Calculated properties

Formula & Symmetry & Functional & Result \\
\hline
Ni$_{14}$GaP & P4/mmm & r²SCAN & mean Ni Bader volume 10.4 Å3; mean Ga Bader volume 10.7 Å3; mean P Bader volume 13.0 Å3 \\
Zr$_2$Nb$_2$Pt & I4/mmm & r²SCAN & mean Zr Bader volume 15.2 Å3; mean Nb Bader volume 19.9 Å3; mean Pt Bader volume 25.0 Å3 \\